orthorhombic ZrRhGa$_{4}$ in Cmcm
functional: r2SCAN meta-GGA
energy above hull (E$_{hull}$): 107 meV per atom
E$_{coh}$ per atom: 4.27 eV atom⁻¹
DOS at E$_{F}$: 0.34 per eV per atom
γ$_{bare}$: 4.74 mJ/(mol K²)
mass density: 7.87 g/cm³

tetragonal Sc$_{4}$GeCAs in I4mm
functional: r2SCAN meta-GGA
energy above hull (E$_{hull}$): 61 meV per atom
E$_{coh}$ per atom: 5.36 eV atom⁻¹
DOS at E$_{F}$: 0.64 per eV per atom
γ$_{bare}$: 10.57 mJ/(mol K²)
mass density: 4.28 g/cm³

tetragonal VPt$_{5}$P in P4/mmm
functional: r2SCAN meta-GGA
energy above hull (E$_{hull}$): 0.0 meV per atom
E$_{coh}$ per atom: 5.74 eV atom⁻¹
DOS at E$_{F}$: 0.42 per eV per atom
γ$_{bare}$: 7.00 mJ/(mol K²)
mass density: 16.63 g/cm³
ΔE$_{f}$ with SOC: -0.493 eV atom⁻¹

trigonal GeSiSe$_{3}$ in P$\bar{3}$1m
functional: r2SCAN+rVV10
energy above hull (E$_{hull}$): 86 meV per atom
E$_{coh}$ per atom: 3.71 eV atom⁻¹
DOS at E$_{F}$: 0.45 per eV per atom
γ$_{bare}$: 5.30 mJ/(mol K²)
mass density: 4.80 g/cm³

trigonal HfTaSnC in P$\bar{3}$m1
functional: r2SCAN meta-GGA
energy above hull (E$_{hull}$): 71 meV per atom
E$_{coh}$ per atom: 6.91 eV atom⁻¹
DOS at E$_{F}$: 0.32 per eV per atom
γ$_{bare}$: 3.00 mJ/(mol K²)
mass density: 12.36 g/cm³
ΔE$_{f}$ with SOC: -0.608 eV atom⁻¹

La2Co2Zn2C in C2/m
functional: r2SCAN meta-GGA
energy above hull (E$_{hull}$): 77 meV per atom
E$_{coh}$ per atom: 4.18 eV atom⁻¹
DOS at E$_{F}$: 0.51 per eV per atom
γ$_{bare}$: 8.40 mJ/(mol K²)
mass density: 6.88 g/cm³

monoclinic CoNi$_{3}$Pd$_{4}$ in C2/m
functional: r2SCAN meta-GGA
energy above hull (E$_{hull}$): 56 meV per atom
E$_{coh}$ per atom: 4.35 eV atom⁻¹
DOS at E$_{F}$: 1.05 per eV per atom
γ$_{bare}$: 19.84 mJ/(mol K²)
mass density: 10.5 g/cm³

tetragonal KPt$_{4}$B$_{4}$ in I4/m
functional: r2SCAN meta-GGA
energy above hull (E$_{hull}$): 83 meV per atom
E$_{coh}$ per atom: 5.63 eV atom⁻¹
DOS at E$_{F}$: 0.31 per eV per atom
γ$_{bare}$: 6.66 mJ/(mol K²)
mass density: 11.53 g/cm³
ΔE$_{f}$ with SOC: -0.242 eV atom⁻¹